| compound | space group | functional | remark | result |
|---|---|---|---|---|
| PrNi2SiGe | Cmcm, #63 | HSE | not the ground state | volume of the unit cell 323.1 Å³; number of formula units Z 4 |
| rhombohedral PrAlO3 | - | SCAN | - | volume of the unit cell (hexagonal axes, Z = 6) 320.1 Å³ |
| scheelite LiGdF4 | - | r2SCAN0 | - | unit-cell volume (24 atoms) 293.8 Å³ |
| LaBaO2Br | I4mm, #107 | r²SCAN | - | volume of the unit cell 241.4 Å³; number of atoms in the cell 10 |
| Bi2O2S | Pnnm, #58 | HSE | - | volume of the unit cell 179.0 Å³; number of formula units Z 2 |
| TiMnCoGa | F-43m, #216 | r²SCAN | - | unit cell volume (16 atoms) 215.8 Å³; volume per atom 13.49 Å³ |
| inverse perovskite Ca3SnO | - | HSE | - | volume of the conventional unit cell 112.5 Å³; number of atoms in the cell 5 |
| Cs2TeCl4I2 | I4/m, #87 | r²SCAN | - | volume of the unit cell 680.2 Å³; number of atoms in the cell 18; volume per atom 37.79 Å³ |
| Si2HfMo2N5 | R3m, #160 | GGA-PBEsol | - | unit cell volume (hexagonal axes) 278.3 Å³; number of formula units Z 3; volume per atom 9.278 Å³ |
| KCu2ScAl2Si2O12 | P-1, #2 | r2SCAN+U | - | unit cell volume 250.6 Å³; number of atoms in the cell 20 |
| Cu3PdNi4 | R-3m | GGA-PBEsol | - | cell volume V (hexagonal axes) 270.9 Å³; number of formula units Z 3; volume per atom 11.29 Å³ |
| CaMg2CdO4 | Cmmm, #65 | GGA-PBEsol | - | cell volume V (16 atoms) 186.3 Å³ |